DFT results

PtZn4 [I4/m] was studied in r2SCAN, where its magnetic moment per atom equals 0.00 Bohr magnetons per atom.